| Formula | Space group | Method | Volume of the conventional unit cell [Å³] | Number of atoms in the cell | Volume per atom [Å³] |
|---|---|---|---|---|---|
| CoRhBi | F-43m | r2SCAN+rVV10 | 214.4 | 12 | 17.87 |